Simulation summary

| Compound | Symmetry | System | Theory | Remark | Formation energy [eV/atom] |
|---|---|---|---|---|---|
| Sr3MgSe2S2 | P4mm | 2 + 2 superlattice | LDA | doubtful: it includes the strain energy of another functional's geometry | -1.90 |
| rhombohedral CaPm30N30S | R-3 | - | r2SCAN | - | -1.69 |